Simulation summary

Formula	Space group	Functional	Result
AuGaSiSe4	I-4	DFT-r2SCAN	cell volume V 349.7 Å³; number of atoms in the cell 14
tetragonal Zr2P	P4/nmm	DFT-HSE06	cell volume V (Z = 2) 110.1 Å³
cubic Ca3MgSe4	Pm-3m	r²SCAN+rVV10	cell volume V (Z = 1) 196.6 Å³
triclinic Y3PbGeSi2	P-1	DFT-r2SCAN	cell volume V 322.5 Å³; number of formula units Z 2